DFT results

Hg0.257Zn0.743Te in F-43m, random alloy / r2SCAN+rVV10 / ΔHf: -0.43 eV per atom
Re2O5(SO4)2 in Pba2 / r2SCAN+rVV10 / elastic constant C11: 37.2 GPa / elastic constant C12: 16.5 GPa / elastic constant C13: 12.2 GPa / elastic constant C22: 74.6 GPa / elastic constant C23: 14.4 GPa / elastic constant C33: 25.6 GPa
Zr2PS2 in R-3m / r2SCAN+rVV10 / G-modulus: 31.6 GPa / Young's modulus (Y): 78.8 GPa / Poisson's ratio: 0.25 / mass density: 4.40 g cm⁻³ / incompressibility K: 44.2 GPa / elastic anisotropy (universal index): 3.4
WAlO4 in Cmmm / HSE06 (remark: doubtful: it includes the strain energy of another functional's geometry) / energy per atom referenced to the C2/m structure: 57.79 meV atom⁻¹
BaCaMgSb2 in Cmc2_1 / r2SCAN and r2SCAN+rVV10 / electronic dielectric constant: 9.14 / lattice contribution to the static dielectric constant: 7.45 / refractive index (RI): 3.02 / birefringence magnitude: 0.045 / sub-bandgap reflectance: 0.253 / electronic polarizability: 28.8 Å³ per formula unit
CaBi2TeO8 in Cmmm / r2SCAN / real dielectric function ε1(633 nm): 4.6 / dielectric loss factor ε″ at 633 nm wavelength: 1.2
Ti4Ru3Al in Pmmm / r2SCAN / Im ε_inter at ħω = 3 eV: 28 / Im ε_inter at ħω = 5 eV: 11
a-HfO2-SiO2 (molar ratio 77:23) / r2SCAN+rVV10 (remark: a learned potential made the glass) / ρ: 7.714 g cm⁻³ / Young's modulus (Y): 121.414 GPa / average coordination number of the cations: 5.833 / average distance between bonded atoms: 2.036 Å / energy of formation ΔEf: -3.526 eV per atom
HgGaCl4 in P-1 / HSEsol / calculated direct gap Eg,dir: 3.754 eV
Hf6CO(10-10) surface in P-31c / r2SCAN / work function Φ: 3.27 eV
zinc hexafluorotitanate in R-3 / r2SCAN / wavenumber ν̃ of the most intense IR line: 542 cm⁻¹ / intensity of the strongest infrared line: 1822 km/mol / total integrated IR intensity: 3768 km/mol / highest polar longitudinal optical phonon frequency: 716 cm⁻¹
MgNi(110) surface in Pm-3m / r2SCAN / surface energy γ: 1.31 J/m2
SnTeS4 in Pmn2_1, bismuth incorporated on the tellurium sublattice, substituted fraction x = 1/4 / HSE06+D3(BJ) / calculated gap between the highest occupied and lowest unoccupied levels: 0.000 eV / largest local magnetic moment (spin contribution): 0.095 Bohr magnetons
NaAgAu2Hf2O6 in C2/m / the study of doping limits (r2SCAN, against HSE06's band edges) / p-type pinning level E_pin − E_VBM: -0.21 eV / EC − EF at the n-type doping limit: 1.77 eV
Ca5Mg2Ga2 in Cmce / r2SCAN / Ga 4s electron count per atom (filled states): 1.5 / occupied Ga 4s band center relative to the Fermi level: -5.88 eV / Ga 4p electron count per atom (filled states): 3.2 / occupied Ga 4p band center relative to the Fermi level: -1.37 eV
KRbBr2F2 in Cmmm, superlattice with a 1 + 1 repeat / HSE06 / ΔHf: -1.88 eV per atom
TaNbW2C3 in R3m / PET-MAD-S 1.6 (machine-learned potential) (remark: without LO-TO splitting) / highest-frequency Γ mode without LO–TO splitting: 698 cm⁻¹
CaPdBr5 in C2/c / vdW-DF2 (remark: doubtful: it relaxed to a cell whose proportions differ from the given one's by over 8%) / density of states N(E) averaged over approximately EF ± 0.4 eV: 0.263 states/eV per atom
lanthanum copper oxyselenide in P4/nmm, magnesium incorporated on the lanthanum sublattice, at the chemical potential limit most favorable to the defect / r2SCAN with HSE06 band edges / defect formation energy with EF halfway between the VBM and CBM: 0.19 eV
Ba3B2S6 in C2/c / r2SCAN+rVV10 / Vzz(B): 2.49 ×10²¹ V/m² / B quadrupolar asymmetry parameter ηQ: 0.06 / magnitude of the B quadrupole coupling constant: 2.44 MHz / highest B NQR frequency: 1.22 MHz
Zr3Ir on 4H-SiC(0001) / r2SCAN / areal energy density of the interface: 0.59 J/m2
C10H16 in P-42_1c / r2SCAN+rVV10 / effective mass of electrons: 0.56 m0
Co3Ir in Pmmm / r2SCAN / Im ε_inter at ħω = 0.5 eV: 77 / Im ε_inter at ħω = 0.75 eV: 57 / Im ε_inter at ħω = 1 eV: 41 / Im ε_inter at ħω = 1.25 eV: 34 / Im ε_inter at ħω = 1.5 eV: 31 / Im ε_inter at ħω = 2 eV: 25
Pm-3m ScPt(110) on Fd-3m MgAl2O4(110) / r2SCAN+rVV10 with HSE06 band edges (remark: this method failed a lab check: a barrier's change between two metals on one substrate) / n-type barrier height: 2.90 eV / p-type barrier height: 4.37 eV
Pm-3m ScF3(110) on I41/amd TiO2(112) / r2SCAN+rVV10 / interface separation energy: 1.44 J/m2 / shortest nearest-neighbor distance across the interface: 1.95 Å / interface dipole potential: 0.890 eV
Ba3ZnON2 in P4/mmm / r2SCAN / N 2p electron count per atom (filled states): 4.7 / occupied N 2p band center relative to the valence band maximum: -1.48 eV
NiCu in C2/m / r2SCAN / magnetization M: 0.00 μB per atom
cupric oxide(201) surface in P4_2/mmc, terminated by O over Cu, from the bulk band edges / r2SCAN / surface electron affinity (EA): 5.52 eV
SrY7 in Fm-3m / r2SCAN (remark: metallic, and in good metals electrons carry most of the heat) / K/μ: 1.55 / longitudinal speed of sound: 3.92 km s⁻¹ / shear sound velocity: 2.31 km s⁻¹ / mean sound speed: 2.56 km s⁻¹ / Debye temperature TD: 231 K / minimal lattice thermal conductivity (k_min): 0.44 W/m·K
SrGa2 in P6/mmm / r2SCAN / high-energy cut-off of the phonon spectrum: 28 meV
Tl2TeI2Br4 in I4/m / r2SCAN+rVV10 shifted to the HSE06 gap / calculated onset–gap separation (E_onset − E_gap): 0.33 eV / photon energy at which the direct absorption coefficient reaches 10 μm⁻¹: 2.63 eV / α at 589 nm (direct transitions only): 0.00 per μm / ideal solar cell efficiency η (thickness L = 0.5 μm, direct absorption): 8.9 %
beta-NaFeO2-type lithium gallium selenide / r2SCAN / √⟨u_a²⟩ of Li at 298 K: 0.154 Å / r.m.s. amplitude of vibration of lithium parallel to the b axis at 298 K: 0.149 Å / Li c-axis RMS displacement at 298 K: 0.155 Å / √⟨u_a²⟩ of Ga at 298 K: 0.107 Å / r.m.s. amplitude of vibration of gallium parallel to the b axis at 298 K: 0.110 Å / Ga c-axis RMS displacement at 298 K: 0.109 Å